| crystal | functional | DFT-RPBE H2 dissociation barrier starting from the gas-phase molecule [eV] | activation barrier E_a for H2(ads) dissociation calculated with the RPBE functional [eV] | DFT-RPBE transition state energy for dissociative chemisorption of H2 [eV] | RPBE E_ads(H2, molecular) [eV] | RPBE dissociative adsorption energy of H2 (adjacent fragments) [eV] |
|---|---|---|---|---|---|---|
| inverse perovskite La3SnN(100) surface | RPBE | 0.08 | 0.17 | 0.08 | -0.10 | -0.88 |